Calculations on a nitrogen-on-selenium substitution in cubic RuSe2 with r2SCAN with HSE06 band edges (remark: further charges may be stable) yield a zero phonon line (hole capture at charge -1) of 0.98 eV, a relaxation energy (hole capture at charge -1) of 0.28 eV, a mean phonon energy (hole capture at charge -1) of 19 meV, a lower bound on the Huang Rhys factor (hole capture at charge -1) of 14.8, a classical barrier to nonradiative capture (hole capture at charge -1) of 0.44 eV and an emission peak if radiative (hole capture at charge -1) of 0.70 eV.